## Cu2InBSe4 [I-4, #82], T/K = 300
DFT-r2SCAN results
median phonon mean free path for heat conduction: 71 nm
median speed of heat-carrying phonons: 2.2 km s⁻¹
thermal-conductivity-weighted median phonon lifetime: 33 ps

## Ca2NiWO6 [P21/c], at 600 K
r2SCAN+U results
median phonon mean free path for heat conduction: 14 nm
median speed of heat-carrying phonons: 3.1 km s⁻¹
thermal-conductivity-weighted median phonon lifetime: 3.9 ps

## Sr6BiAl(BO3)6 [R-3, #148], T/K = 600
DFT-r2SCAN results
median phonon mean free path for heat conduction: 7.8 nm
median speed of heat-carrying phonons: 2.7 km s⁻¹
thermal-conductivity-weighted median phonon lifetime: 2.1 ps

## Y3Mg2TiS8 [R-3m, #166], T/K = 600
DFT-r2SCAN results
median phonon mean free path for heat conduction: 52 nm
median speed of heat-carrying phonons: 2.8 km s⁻¹
thermal-conductivity-weighted median phonon lifetime: 15 ps

## NiTaO4 [I4_1md, #109], T/K = 600
r2SCAN+U results
median phonon mean free path for heat conduction: 18 nm
median speed of heat-carrying phonons: 2.7 km s⁻¹
thermal-conductivity-weighted median phonon lifetime: 5.5 ps

## GaCr3TiSe8 [R3m], at 600 K
DFT-r2SCAN results
median phonon mean free path for heat conduction: 59 nm
median speed of heat-carrying phonons: 2.4 km s⁻¹
thermal-conductivity-weighted median phonon lifetime: 20 ps

## La2Te2S [Cmc2_1, #36], T/K = 300
r2SCAN+rVV10 results
median phonon mean free path for heat conduction: 17 nm
median speed of heat-carrying phonons: 1.5 km s⁻¹
thermal-conductivity-weighted median phonon lifetime: 11 ps

## SrCuInTe3 [P21/m], at 300 K
r2SCAN+rVV10 results
median phonon mean free path for heat conduction: 13 nm
median speed of heat-carrying phonons: 1.6 km s⁻¹
thermal-conductivity-weighted median phonon lifetime: 8.2 ps

## MgPdF6 [R-3, #148], T/K = 600
DFT-r2SCAN results
median phonon mean free path for heat conduction: 17 nm
median speed of heat-carrying phonons: 3.1 km s⁻¹
thermal-conductivity-weighted median phonon lifetime: 5.1 ps

## B8O [Cm, #8], T/K = 600
DFT-r2SCAN results
median phonon mean free path for heat conduction: 100 nm
median speed of heat-carrying phonons: 8.1 km s⁻¹
thermal-conductivity-weighted median phonon lifetime: 12 ps

## Ti5Ge3 [P63/mcm], at 300 K
DFT-r2SCAN results
median phonon mean free path for heat conduction: 44 nm
median speed of heat-carrying phonons: 3.1 km s⁻¹
thermal-conductivity-weighted median phonon lifetime: 15 ps

## Ni3(PO4)2·8H2O [C2/m], at 300 K
r2SCAN+U+rVV10 results
median phonon mean free path for heat conduction: 22 nm
median speed of heat-carrying phonons: 3.1 km s⁻¹
thermal-conductivity-weighted median phonon lifetime: 6.2 ps

## RbCrCl3 [C2/c, #15], T/K = 300
r2SCAN+U+rVV10 results
median phonon mean free path for heat conduction: 5.4 nm
median speed of heat-carrying phonons: 1.7 km s⁻¹
thermal-conductivity-weighted median phonon lifetime: 3.0 ps

## Cu6TaVS8 [P-4m2, #115], T/K = 600
DFT-r2SCAN results
median phonon mean free path for heat conduction: 41 nm
median speed of heat-carrying phonons: 2.1 km s⁻¹
thermal-conductivity-weighted median phonon lifetime: 14 ps

## Sr3AlSb3 [Cmce, #64], T/K = 600
r2SCAN+rVV10 results
median phonon mean free path for heat conduction: 15 nm
median speed of heat-carrying phonons: 1.9 km s⁻¹
thermal-conductivity-weighted median phonon lifetime: 7.7 ps

## ZnAlBS4 [I-4, #82], T/K = 300
DFT-r2SCAN results
median phonon mean free path for heat conduction: 200 nm
median speed of heat-carrying phonons: 3.5 km s⁻¹
thermal-conductivity-weighted median phonon lifetime: 55 ps

## Ba3CaSi2 [Ibam, #72], T/K = 600
DFT-r2SCAN results
median phonon mean free path for heat conduction: 3.3 nm
median speed of heat-carrying phonons: 1.6 km s⁻¹
thermal-conductivity-weighted median phonon lifetime: 2.9 ps

## orthorhombic Fe3B [Pnma, #62], T/K = 300
DFT-r2SCAN results
median phonon mean free path for heat conduction: 30 nm
median speed of heat-carrying phonons: 3.4 km s⁻¹
thermal-conductivity-weighted median phonon lifetime: 8.9 ps

## NaIO3 [Pnma], at 300 K
DFT-r2SCAN results
median phonon mean free path for heat conduction: 6.7 nm
median speed of heat-carrying phonons: 2.0 km s⁻¹
thermal-conductivity-weighted median phonon lifetime: 4.2 ps

## B2 MnNi, T/K = 600
DFT-r2SCAN results
median phonon mean free path for heat conduction: 14 nm
median speed of heat-carrying phonons: 2.9 km s⁻¹
thermal-conductivity-weighted median phonon lifetime: 4.8 ps

## Ni4Ge3Si [P2_1/m, #11], T/K = 300
DFT-r2SCAN results
median phonon mean free path for heat conduction: 27 nm
median speed of heat-carrying phonons: 3.0 km s⁻¹
thermal-conductivity-weighted median phonon lifetime: 8.0 ps

## FeAlTiO5 [Cmc2_1, #36], T/K = 600
r2SCAN+U results
median phonon mean free path for heat conduction: 35 nm
median speed of heat-carrying phonons: 4.4 km s⁻¹
thermal-conductivity-weighted median phonon lifetime: 5.1 ps

## CrGe [P2_13, #198], T/K = 300
DFT-r2SCAN results
median phonon mean free path for heat conduction: 39 nm
median speed of heat-carrying phonons: 2.8 km s⁻¹
thermal-conductivity-weighted median phonon lifetime: 11 ps

## Hf2Se3S [Pmn21], at 600 K
r2SCAN+rVV10 results
median phonon mean free path for heat conduction: 26 nm
median speed of heat-carrying phonons: 2.5 km s⁻¹
thermal-conductivity-weighted median phonon lifetime: 12 ps